- CuSbSe in Pnma: PET-OMAD-S (machine-learned potential) lowest ω_opt(Γ) (< 0 if imaginary) 25.51 cm-1
- bismuth triazide (Bi(N3)3) in P-1: r2SCANh average volume per atom 14.2 Å³/atom
- Cs3Mo4O4(PO4)3 in P1, absolute temperature 600 K: r2SCAN+U C_V 1.88 MJ/(m³ K)
- orthorhombic BaBr2(001) with a hexagonal Zn(0001) overlayer: r2SCAN+rVV10 minimum distance across the interface d_min 2.87 Å, interface dipole potential step ΔV 0.47 eV